Computed values

formula; space group; system; theory; result
L12 Ni3Ge; #221; (111) biaxial strain, ε = -4.5%; DFT-HSE06; frequency of the lowest Γ-point optical mode (negative values denote imaginary frequencies) 142.4 cm^-1
Sr2Rh5InB2; P4/mbm; -; DFT-r2SCAN; "partial DOS of Sr 4d states at EF per eV and Sr atom 0.16; partial DOS of Rh 4d states at EF per eV and Rh atom 0.42; partial DOS of In 5s states at EF per eV and In atom 0.012; partial DOS of In 5p states at EF per eV and In atom 0.36; partial DOS of B 2p states at EF per eV and B atom 0.21"
monoclinic HfLa2O5; #15; -; DFT-r2SCAN; "hull distance 49 meV per atom; energy of cohesion 7.30 eV/atom; crystallographic density Dx 7.31 g/cm3; ΔHf (incl. SOC) -3.746 eV/atom"
tetragonal Al2CuRh2NiTi2; #115; -; DFT-r2SCAN; net magnetization 0.00 Bohr magnetons per atom
zeta-Nb4C3; -; -; PET-OMAD-S (machine-learned potential); volume 12.3 Å³/atom
trigonal CaZn2P2 (0001)/trigonal Li2ZrF6 (10-10) interface; -; -; r2SCAN+rVV10; "work of separation 0.329 J/m2; minimum interfacial distance 2.41 Å; interfacial dipole energy 0.861 eV"
tetragonal ordered Ba0.8Sr0.2F2; #87; -; r2SCAN + spin-orbit coupling; "VB spin splitting 0.00 meV; valence-band spin-splitting strength αv 0.00 eV Å; conduction band spin-splitting energy 0.00 meV; conduction-band spin-splitting constant α 0.00 eV Å"
rhombohedral SnMnF6; #148; -; Boltzmann equation in r2SCAN+U; "proportion of κ_lat due to intermode phonon tunnelling at 300 K (Boltzmann transport, r²SCAN+U) 10.15 %; mean relative phonon linewidth at 300 K (r2SCAN+U) 4.0 %"